* monoclinic TlReOBr4 in C2/m, monoclinic: r²SCAN+rVV10 net magnetic moment 0.00 μB/formula unit
* monoclinic potassium iron selenide (KFeSe2) in C2/c, monoclinic: PBEsol net magnetic moment 0.00 μB/formula unit
* tetragonal EuBi2O4I in P4/mmm, tetragonal: PBEsol+U+SOC (remark: other calculations of this phase find no net moment) magnetic moment per formula unit 5.95 μB
* Ti2CrRh in P4/mmm: r2SCAN total spin moment 0.8 μB per formula unit
* Zr2TcCo in Fm-3m: r2SCAN net magnetic moment 0.00 μB per formula unit
* rhombohedral KSc(SO4)2 in R-3m, rhombohedral: PBE0 net magnetic moment 0.00 μB per formula unit
* CoTaO4 in C2/m: r²SCAN+U magnetic moment 0.00 μB per formula unit
* Fe9Co7 in Pm-3m: PBE net moment 36.74 μB/formula unit
* monoclinic lithium chromium oxide (Li2Cr2O7) in C2/c, monoclinic: r2SCAN total spin moment 0.00 μB per formula unit
* rhombohedral Bi3ScO3F6 in R-3, rhombohedral: r2SCAN total magnetic moment 0.00 μB per formula unit
* monoclinic zirconium niobium telluride (ZrNb2Te6) in C2/m, monoclinic: rev-vdW-DF2 net moment 0.00 μB/formula unit
* hexagonal cerium palladium arsenide (CePdAs) in P63/mmc, hexagonal: PBEsol total spin moment 0.99 μB/formula unit
* monoclinic hafnium tantalum vanadium oxide (HfTaV2O8) in C2/m, monoclinic: r2SCAN (remark: another spin order may be lower) net magnetic moment 3.0 μB/formula unit
* MnCrSbO6 in P312: r2SCAN net magnetic moment 0.00 μB per formula unit
* NaMg2Pd2Pt in Cmmm: r2SCAN net magnetic moment 0.00 μB/formula unit
* tetragonal intermetallic MnFe2Al3 in P4/mmm, tetragonal: r2SCAN (remark: doubtful: it relaxed to a cell whose proportions differ from the given one's by over 8%) magnetic moment 7.51 μB/formula unit
* BaMgRh2H4 in P4/mmm: r²SCAN+rVV10 total magnetic moment per formula unit 0.00 μB
* tetragonal intermetallic MnAl2 in P4/mmm, tetragonal: r²SCAN+SOC (remark: other calculations of this phase find no net moment) net moment per formula unit 1.84 μB
* Fe3NiB2 in Fmm2: r2SCAN total magnetic moment 7.39 μB per formula unit
* monoclinic zinc nickel oxide (ZnNi4O5) in C2/m, monoclinic: r²SCAN+U magnetic moment 0.00 μB/formula unit
* tetragonal thallium palladium fluoride (TlPdF6) in P42/m, tetragonal: r2SCAN total spin moment 0.00 μB/formula unit
* cubic V6SbTe in Pm-3, cubic: r2SCAN total spin moment 0.00 μB/formula unit
* rhombohedral Y5ScFe12Os6B12 in R-3m, rhombohedral: r2SCAN net moment 0.00 μB/formula unit
* tetragonal Cs2Ba4Sc20Hf2Ge6N17 in I4/mmm, tetragonal: r2SCAN (remark: the magnetic order is undecided) net magnetic moment 1.26 μB per formula unit